Calculated properties

crystal, symmetry, theory, result
PdCuInBi, No. 156, r2SCAN+rVV10, cell volume (Z = 1) 81.19 Å³; volume per atom 20.30 Å³
Ni3Rh2, No. 71, r2SCAN meta-GGA, cell volume (10 atoms) 120.9 Å³
Ru5NiGe3Si3, Imm2, PET-OMAD-S (machine-learned potential), cell volume 306.0 Å³; number of atoms in the cell 24
V7Te, No. 227, r2SCAN meta-GGA, cell volume (128 atoms) 1796 Å³; volume per atom 14.03 Å³
KAgO2, No. 47, GGA-PBEsol, cell volume (Z = 1) 61.83 Å³
bismutohauchecornite (Bi2Ni9S8), -, r2SCAN+rVV10, cell volume (19 atoms) 282.5 Å³
V2Se, No. 129, DFT-LDA, cell volume 90.36 Å³; number of atoms in the cell 6
α-CuV2O6, No. 2, r2SCAN+U+rVV10, cell volume (9 atoms) 96.39 Å³
CoO(OH)2, No. 19, r2SCAN+U+rVV10, cell volume 169.2 Å³; number of atoms in the cell 24; volume per atom 7.050 Å³
Pd2InBi, Pmn21, GGA-PBEsol, cell volume 156.0 Å³; number of formula units Z 2
C42H22N8O2, C2, r2SCAN+rVV10, cell volume 1595 Å³; number of atoms in the cell 148; volume per atom 10.78 Å³
GdScP2, No. 166, MACE-MPA-0 (machine-learned potential), "cell volume (hexagonal axes, 12 atoms) 252.4 Å³; volume per atom 21.03 Å³"